At the PET-OMAD-S (machine-learned potential) level, NaAlGe (space group P4/nmm) shows a unit-cell volume of 126.4 Å³ and a number of atoms in the cell of 6.

At the vdW-DF-cx level, TaWMoRu (space group F-43m) shows a unit-cell volume (16 atoms) of 249.6 Å³.

At the r2SCAN+rVV10 level, In2Se3 (space group Imm2) shows a unit-cell volume (Z = 2) of 290.5 Å³.

According to r2SCAN0, Cs2SiF6 (space group Fm-3m) has a unit-cell volume of 695.2 Å³ and a number of atoms in the cell of 36.

According to GGA-PBEsol, Cu4SSeTe2 (space group P3m1) has a unit-cell volume of 167.0 Å³ and a number of atoms in the cell of 8.

At the r2SCAN+U level, PuO3 (space group Pm-3m) shows a unit-cell volume of 68.48 Å³, a number of atoms in the cell of 4 and a volume per atom of 17.12 Å³.

According to r2SCAN meta-GGA, NaTeO3 (space group R3) has a unit-cell volume (hexagonal axes) of 377.4 Å³ and a number of formula units Z of 6.

At the r2SCAN+SOC level, La2P (space group I4_1/amd) shows a unit-cell volume of 411.2 Å³ and a number of atoms in the cell of 12.